Computed values

Crystal  Symmetry  Theory  Shear modulus [GPa]  Young's modulus [GPa]  Poisson ratio  Density [g/cm³]  Hydrostatic bulk modulus [GPa]  Universal anisotropy index
tetragonal AgCa2Ge4Pd3  No. 115  r2SCAN  24.6  67.8  0.38  6.90  92.0  0.69